Simulation summary

With HISS, we obtain for a Sn(Nb) center (site 2 of 2) in VNb3Ta2N6 (P-6m2) (1 in 12) an average DOS within approximately ±0.4 eV of the Fermi level of 0.183 states/eV per atom.
Calculations on ReTeSeCl4 (I-4) with r2SCAN+rVV10 yield a principal component of the electric field gradient at the selenium site of -9.21 ×10²¹ V/m² and an EFG asymmetry parameter η at the Se site of 0.32.
Calculations on LaS2 (C2/m) (on the lattice of LaSe2) with GGA-PBEsol (remark: without LO-TO splitting) yield a highest phonon wavenumber at q = 0 (without LO–TO splitting) of 399 cm⁻¹.
With r2SCAN+rVV10, we obtain for Mo6AuTe6 (C2) an ωp of 1.38 eV, a root mean square (RMS) electron velocity on the Fermi surface of 2.30 ×10⁵ m/s, a resistivity–mean free path product (ρλ) of 66.5 ×10⁻¹⁶ Ω m², a minimum unscreened plasma frequency of 0.96 eV, a maximum plasma energy ħω_p of 1.77 eV and a best-axis ρλ of 51.5 ×10⁻¹⁶ Ω m².
Calculations on ScCuLa2S5 (Cmc21) with r²SCAN yield a bulk-to-shear modulus ratio of 2.00, a longitudinal wave velocity of 5.37 km s⁻¹, a transverse speed of sound of 2.94 km s⁻¹, an average sound velocity of 3.28 km s⁻¹, a TD of 353 K and a minimum lattice thermal conductivity κ_min of 0.82 W m⁻¹ K⁻¹.
Calculations on Er2MnC4 (P-1) with r²SCAN (remark: metallic, and in good metals electrons carry most of the heat) yield a bulk-to-shear modulus ratio of 2.05, a longitudinal wave velocity of 5.24 km s⁻¹, a transverse speed of sound of 2.85 km s⁻¹, an average sound velocity of 3.18 km s⁻¹, a TD of 405 K and a minimum lattice thermal conductivity κ_min of 1.1 W m⁻¹ K⁻¹.
Calculations on Cu2Pd2Sb (R-3m) with r²SCAN yield a density of states at the Fermi energy of 0.34 per eV per atom.
Calculations on Mo4W2VNb2 (C2/m) with r²SCAN yield an interband ε2 at 3 eV of 21 and an interband ε2 at 5 eV of 20.
Calculations on Mg2OS (Pmmn) (at 300 K) with r²SCAN yield a lattice thermal conductivity κL of 8.8 W m⁻¹ K⁻¹, an isotopically pure lattice thermal conductivity of 9.1 W m⁻¹ K⁻¹, a κL at 100 nm grain size of 6.7 W m⁻¹ K⁻¹, a lattice thermal diffusivity αL of 3.6 mm²/s, a CV/V of 2.44 MJ/(m³ K) and a heat-capacity-weighted anharmonic phonon linewidth as a percentage of frequency of 1.7.
With AK13, we obtain for InScAl3N5 (R3m) a calculated E_gap of 2.30 eV.
With r²SCAN, we obtain for a random alloy of Mg2Ge0.486Si0.514 (Fm-3m) an atomic volume of 21.4 Å3/atom.
With r²SCAN, we obtain for Ag3Pt2 (R-3m) an elastic stiffness C11 of 282 GPa, an elastic stiffness C12 of 123 GPa, an elastic stiffness C13 of 108 GPa, an elastic stiffness C33 of 246 GPa, an elastic stiffness C44 of 31.9 GPa and an elastic stiffness C14 of -14.6 GPa.
Calculations on K2NiF4-type VSr2O4 (+1.5% biaxial strain in the (001) plane, other dimensions held) with HSE yield a largest on-site spin moment of 1.036 μ_B.
Calculations on AgF3 (R-3c) with GGA-PBEsol yield a highest zone-center phonon frequency of the computed cell of 542.3 cm⁻¹.
Calculations on Ag2KSbS4 (I-42m) with r2SCAN+rVV10 yield an energy above the convex hull of 8 meV atom⁻¹, an energy of cohesion of 3.27 eV/atom, a ρ of 4.26 g/cm^3 and a formation enthalpy with spin-orbit coupling of -0.476 eV/atom.
With GGA-PBEsol, we obtain for Pd3Si (C2/m) a calculated E_gap of 0.00 eV.